Computed values

HSE12s predicts that CdAgCl3 (space group P-31m, trigonal) (remark: doubtful: it relaxed to a cell whose proportions differ from the given one's by over 8%) has a conventional cell volume (10 atoms) of 274.3 Å³.
r²SCAN gives Y7Co4InGe12 (space group P4/m) a conventional cell volume (Z = 1) of 447.1 Å³.
PBE predicts that Ga2AlSb3 (space group I-4m2, tetragonal) has a conventional cell volume of 365.6 Å³ and a number of atoms in the cell of 12.
r²SCAN gives HfMnIr2 (space group Fm-3m, cubic) a conventional cell volume (Z = 4) of 253.8 Å³ and a volume per atom of 15.86 Å³.
PET-OMat-S+D3(BJ) (machine-learned potential) gives IrCoSi2 (space group P2_1, monoclinic) a conventional cell volume (8 atoms) of 95.52 Å³ and a volume per atom of 11.94 Å³.
PBEsol predicts that LiLaRhSb (space group F-43m, cubic) has a conventional cell volume (16 atoms) of 310.6 Å³.
r²SCAN gives NaBa2H5 (space group I4mm) a conventional cell volume of 277.8 Å³ and a number of atoms in the cell of 16.
PBEsol gives HfO2 (space group P42/nmc) a conventional cell volume (Z = 2) of 65.37 Å³.
vdW-DF-cx predicts that PbSrBiSbO6 (space group F-43m, cubic) has a conventional cell volume (40 atoms) of 627.8 Å³ and a volume per atom of 15.69 Å³.
r²SCAN+rVV10 predicts that Ag2HgBr4 (space group Cmmm, orthorhombic) has a conventional cell volume of 372.4 Å³, a number of atoms in the cell of 14 and a volume per atom of 26.60 Å³.
PET-OMat-S (machine-learned potential) predicts that La2Cu (space group P-3m1) has a conventional cell volume of 91.23 Å³ and a number of atoms in the cell of 3.
Stillinger-Weber (force field) gives CdZnS2 (space group P3m1, trigonal) a conventional cell volume of 88.62 Å³, a number of formula units Z of 1 and a volume per atom of 22.15 Å³.
HSE06 predicts that Sr4Ta2O9 (space group P-3c1, trigonal) has a conventional cell volume (30 atoms) of 458.1 Å³.
r²SCAN+rVV10 gives K2LiAlP2 (space group Ibam, orthorhombic) a conventional cell volume of 543.1 Å³, a number of formula units Z of 4 and a volume per atom of 22.63 Å³.
r²SCANh predicts that CaZn2 (space group Imma, orthorhombic) has a conventional cell volume of 250.2 Å³, a number of atoms in the cell of 12 and a volume per atom of 20.85 Å³.
PET-MAD-S 1.6 (machine-learned potential) gives Ag2CdGeO4 (space group I-4, tetragonal) a conventional cell volume of 240.2 Å³ and a number of atoms in the cell of 16.
PBE predicts that HfSiO4 (space group F-43m, cubic) has a conventional cell volume of 570.3 Å³, a number of formula units Z of 4 and a volume per atom of 23.76 Å³.
PBEsol predicts that MgZnPb2As4 (space group I-4) has a conventional cell volume of 441.9 Å³, a number of atoms in the cell of 16 and a volume per atom of 27.62 Å³.
PBEsol predicts that La2Rh4CoBi3 (space group P-4m2, tetragonal) has a conventional cell volume (Z = 1) of 213.4 Å³ and a volume per atom of 21.34 Å³.
MACE-MPA-0 (machine-learned potential) predicts that Ru4NiSi10 (space group I4/m) has a conventional cell volume of 430.1 Å³ and a number of atoms in the cell of 30.
r²SCAN predicts that cryolite-type Na3ScF6 has a conventional cell volume of 257.8 Å³, a number of formula units Z of 2 and a volume per atom of 12.89 Å³.
r²SCAN+rVV10 predicts that HfZrS2Te2 (space group P2/m, monoclinic) has a conventional cell volume of 161.9 Å³ and a number of formula units Z of 1.
PET-OMat-S (machine-learned potential) gives NaLiCl2 (space group Amm2) a conventional cell volume of 195.6 Å³ and a number of atoms in the cell of 8.
HSE06+D3 gives CoO(OH) (space group Cmc2_1, orthorhombic) a conventional cell volume (16 atoms) of 123.2 Å³.